First-principles data

| Compound | Space group | Functional | Remark | Conduction-band effective mass [mₑ] |
|---|---|---|---|---|
| Ca2TiO4 (calcium titanium oxide) | I4/mmm | AM05 | doubtful | 0.57 |
| Sb1 Sc1 Se3 | R3m | r²SCAN+rVV10 | - | 0.88 |
| Cl1 F3 H2 Na2 | Pm | r²SCAN+D3(BJ)-ATM | - | 0.54 |
| C7H11N3O2S | P-1 | r²SCAN+rVV10 | - | 5.70 |
| Sc2TaN3O | Immm | BEEF-vdW | doubtful: the gap is so narrow that the bands may be inverted | 0.22 |
| Sn2SeI2 | R-3m | r²SCAN+rVV10 | - | 0.29 |
| Rb2ZnSnTe4 (rubidium zinc tin telluride) | I-42m | r²SCAN | - | 0.36 |
| CdThF6 | Fm-3m | r²SCAN | - | 0.75 |